{"compound": "CdI2-type TiTe2", "method": "r2SCAN+rVV10", "unit cell volume (Z = 1) [Å³]": 81.96}
{"compound": "orthorhombic Ga3InTi2Dy", "space_group": "Fmm2", "method": "MACE-MPA-0 (machine-learned potential)", "unit cell volume (Z = 4) [Å³]": 522.3, "volume per atom [Å³]": 18.65}
{"compound": "Ca2YO3", "space_group": "P-3m1", "method": "TM", "unit cell volume (6 atoms) [Å³]": 82.97}
{"compound": "Sc2RhNi", "space_group": "P4/mmm", "method": "MACE-MPA-0 (machine-learned potential)", "unit cell volume [Å³]": 65.56, "number of atoms in the cell": 4}
{"compound": "orthorhombic Pt6PdFe5", "space_group": "Immm", "method": "SevenNet-l3i5 (machine-learned potential)", "unit cell volume (24 atoms) [Å³]": 338.6}
{"compound": "monoclinic PdLa4O7", "space_group": "C2/m", "method": "PBEsol", "unit cell volume [Å³]": 360.6, "number of formula units Z": 2}
{"compound": "O3-VNaO2", "method": "r2SCAN", "unit cell volume (hexagonal axes) [Å³]": 123.6, "number of atoms in the cell": 12, "volume per atom [Å³]": 10.30}
{"compound": "trigonal CuAl2", "space_group": "P-3m1", "method": "PBEsol", "unit cell volume [Å³]": 43.02, "number of formula units Z": 1}
{"compound": "tetragonal ZnAl2GeN4", "space_group": "I-4", "method": "PET-OMAD-S (machine-learned potential)", "unit cell volume (16 atoms) [Å³]": 173.9}
{"compound": "cubic Ag3Pt", "space_group": "Pm-3m", "method": "r2SCAN", "unit cell volume (Z = 1) [Å³]": 66.48}
{"compound": "tetragonal TiSrLi2O4", "space_group": "I-42m", "method": "r2SCANh", "unit cell volume (16 atoms) [Å³]": 191.0}
{"compound": "cubic WSrBa2O6", "space_group": "Fm-3m", "method": "PBEsol", "unit cell volume [Å³]": 627.1, "number of formula units Z": 4}
{"compound": "gray As", "method": "PBE+D3", "unit cell volume (hexagonal axes) [Å³]": 125.6, "number of atoms in the cell": 6, "volume per atom [Å³]": 20.94}
{"compound": "tetragonal GaLu5Y2N8", "space_group": "P4/mmm", "method": "PBEsol", "unit cell volume (Z = 1) [Å³]": 208.4, "volume per atom [Å³]": 13.03}
{"compound": "MnCo4Ni8", "space_group": "C2/m", "method": "MEAM (force field)", "unit cell volume [Å³]": 288.2, "number of formula units Z": 2}
{"compound": "tetragonal Zn4In2Ca", "space_group": "I4/mmm", "method": "r2SCAN", "unit cell volume (14 atoms) [Å³]": 284.9}
{"compound": "monoclinic Nb2Ta2Y3LaO16", "space_group": "C2", "method": "r2SCAN", "unit cell volume (48 atoms) [Å³]": 608.7}
{"compound": "ScTiRh4Ge4", "space_group": "Cmmm", "method": "HSE06", "unit cell volume (Z = 2) [Å³]": 321.2}
{"compound": "cubic GaTi3B", "space_group": "Pm-3m", "method": "LAK", "unit cell volume [Å³]": 78.07, "number of atoms in the cell": 5, "volume per atom [Å³]": 15.61}
{"compound": "trigonal Lu2O2S", "space_group": "P-3m1", "method": "r2SCAN", "unit cell volume (5 atoms) [Å³]": 76.80, "volume per atom [Å³]": 15.36}
{"compound": "cubic PbLi3", "space_group": "Fm-3m", "method": "PBE", "unit cell volume (16 atoms) [Å³]": 300.5}
{"compound": "BaCa2Ga4", "space_group": "Immm", "method": "vdW-DF2", "unit cell volume (Z = 2) [Å³]": 423.5, "volume per atom [Å³]": 30.25}
{"compound": "Ba4CeMn3O12", "space_group": "R-3m", "method": "r2SCAN", "unit cell volume (hexagonal axes) [Å³]": 838.2, "number of atoms in the cell": 60, "volume per atom [Å³]": 13.97}
{"compound": "hexagonal CoMn", "space_group": "P-6m2", "method": "PBEsol", "unit cell volume [Å³]": 20.01, "number of formula units Z": 1}
{"compound": "tetragonal Hf3Te2", "space_group": "I4/mmm", "method": "r2SCAN", "unit cell volume [Å³]": 257.4, "number of atoms in the cell": 10}
{"compound": "orthorhombic ZrY2Ba2Li3KO9", "space_group": "C2221", "method": "r2SCAN", "unit cell volume (Z = 4) [Å³]": 1025}
{"compound": "tetragonal Zn8Cu4Li", "space_group": "I4/mmm", "method": "r2SCAN+rVV10", "unit cell volume [Å³]": 353.3, "number of formula units Z": 2}
{"compound": "Ni3Ti-type Pd3Ti", "method": "r2SCAN", "unit cell volume [Å³]": 236.1, "number of atoms in the cell": 16}
{"compound": "orthorhombic TiSc2O5", "space_group": "Cmc21", "method": "r2SCAN", "unit cell volume (Z = 4) [Å³]": 399.4, "volume per atom [Å³]": 12.48}
{"compound": "Pb3ZnTe4", "space_group": "R-3m", "method": "GFN1-xTB (tight binding)", "unit cell volume (hexagonal axes, 24 atoms) [Å³]": 689.3}
{"compound": "tetragonal PbHg2Pd9", "space_group": "I4mm", "method": "r2SCAN", "unit cell volume (24 atoms) [Å³]": 392.6}
{"compound": "triclinic C6H6In2F2O4", "space_group": "P-1", "method": "rVV10", "unit cell volume (Z = 1) [Å³]": 218.4}